formula & space group & theory & result \\
\hline
Sb₂Te₂Se & P3̄m1 & r2SCAN+D4 & magnetic moment per formula unit 0.00 μB \\
TlBS₂ & R3̄c & r2SCAN+rVV10 & magnetic moment 0.00 μB per formula unit \\